DFT results

Formula & Space group & System & Theory & Cleavage energy [J/m²] \\
\hline
monoclinic ordered GaSe0.5S0.5 & Cm & 2D form, 1-layer slab & PET-OMat-S+D3(BJ) (machine-learned potential) & 0.28 \\